Compound  Space group  System  Theory  Third-order anharmonic force in classically sampled thermal configurations as a percent of the harmonic force  4ph percentage of the scattering rate of heat-carrying modes  Percentage of κ_lat carried by phonon coherences
Ba3Sb2  P-3m1  at 600 K  r2SCAN+rVV10  28  20  18
pseudobrookite Sc₂TiO₅  -  at 600 kelvin  r2SCAN meta-GGA  19  14  21
Zn₂TaN₃  Cmc2₁  at 300 kelvin  r2SCAN meta-GGA  16  7  1
Ba₃LaInS₆  R3̄c  at 300 kelvin  r2SCAN+rVV10  18  4  12
MgHfIrAl  F4̄3m  at 300 kelvin  r2SCAN meta-GGA  11  4  2
Sc₅Si₃  P6₃/mcm  at 600 kelvin  r2SCAN meta-GGA  20  13  12
SrTiTeO₆  P312  at 600 kelvin  r2SCAN meta-GGA  20  10  12
K₂NiVS₄  Fddd  at 300 kelvin  r2SCAN+rVV10  20  15  20